{"formula": "TmBi2O4I", "sg": "P4/mmm", "xc": "HSEsol", "volume of the conventional unit cell (Z = 1) [Å³]": 140.7}
{"formula": "BrCl", "sg": "P3121", "xc": "r²SCAN+D4", "unit cell volume [Å³]": 182.3, "number of formula units Z": 3}
{"formula": "monoclinic palladous chloride", "sg": "C2/c", "xc": "LDA", "unit cell volume [Å³]": 249.7, "number of formula units Z": 4, "volume per atom [Å³]": 20.81}
{"formula": "ZrTi4VN6", "sg": "P3m1", "xc": "PET-OMAD-S (machine-learned potential)", "cell volume (12 atoms) [Å³]": 114.5}
{"formula": "tetragonal B2 La1 O1 Rh2", "sg": "I4/mmm", "xc": "r²SCAN+D3(BJ)-ATM", "unit-cell volume (12 atoms) [Å³]": 151.1, "volume per atom [Å³]": 12.59}
{"formula": "orthorhombic Cd2 O5 Zn3", "sg": "Imm2", "xc": "PBEsol", "cell volume (20 atoms) [Å³]": 266.2}
{"formula": "half-Heusler HfPdSn", "sg": "F-43m", "xc": "r²SCAN+rVV10", "unit cell volume [Å³]": 250.2, "number of atoms in the cell": 12}
{"formula": "orthorhombic Ba1 Bi3 Pt1", "sg": "Pmn2₁", "xc": "r²SCAN", "unit cell volume (10 atoms) [Å³]": 313.9}